First-principles data

compound	symmetry	case	method	remark	result
C6H8O2N2S	#2	-	HSE06	-	theoretical lowest direct bandgap 3.70 eV
CeIr3Si2	#74	-	r²SCAN	-	zz component of the Si electric-field-gradient tensor in its principal axis system -2.87 ×10²¹ V/m²; Si-site field-gradient asymmetry parameter 0.84
BaIrAgIn2	#123	-	r²SCAN	-	interband contribution to ε2 at 0.5 eV 5.1; interband contribution to ε2 at 0.75 eV 2.6; interband contribution to ε2 at 1 eV 3.3; interband contribution to ε2 at 1.25 eV 7.2; interband contribution to ε2 at 1.5 eV 9.3; interband contribution to ε2 at 2 eV 12
ScAuGe	#186	-	r²SCAN	-	formation enthalpy -0.79 eV per atom
Sr5CaO6	#12	-	HSE06	-	theoretical band-gap energy 4.84 eV
Au(111) on HfO2(001) (baddeleyite structure)	-	-	r2SCAN+rVV10	this method failed a lab check: a work of adhesion's change between two substrates	work of separation 0.83 J m⁻²; metal–substrate work of adhesion Wa (not exceeding 2σ_metal) 0.83 J m⁻²; angle of contact 109 degrees
FePd3	I4/mmm	-	r²SCAN	-	distance between the nearest iron and palladium atoms 2.71 Å; closest Pd–Pd contact distance 2.72 Å
terbium formate	#160	-	r²SCAN	4f levels left out	energy above the ground-state hull 128 meV atom⁻¹; ρ_calc 3.96 g/cm3
CuGaSeS	#9	free holes	HSE06 + spin-orbit coupling	-	S at carrier concentration 1e+18 cm⁻³ and T = 600 K 616 μV/K; S at carrier concentration 1e+19 cm⁻³ and T = 600 K 421 μV/K; S at carrier concentration 1e+20 cm⁻³ and T = 600 K 244 μV/K; S at carrier concentration 1e+21 cm⁻³ and T = 600 K 116 μV/K
CuFeIrS4	#74	-	HSE06	-	theoretical band-gap energy 0.00 eV
Mg2AuGe	#123	-	r²SCAN	-	Au 5d partial density of states at the Fermi level per eV per Au atom 0.070; Ge 4s partial density of states at the Fermi level per eV per Ge atom 0.043; Ge 4p partial density of states at the Fermi level per eV per Ge atom 0.62
CaLa4N4	#87	-	r²SCAN	-	mean Bader charge on calcium atoms 1.35 e; mean Bader charge on lanthanum atoms 1.60 e; mean Bader charge on nitrogen atoms -1.85 e